| Compound | Symmetry | Functional | Result |
|---|---|---|---|
| Hg3InAsSF4 | P3m1 | r2SCAN | magnetic moment 0.00 μB/formula unit |
| hexagonal Mg$_2$Os$_3$Si | P6$_3$/mmc | r2SCAN | magnetic moment 0.00 μB per formula unit |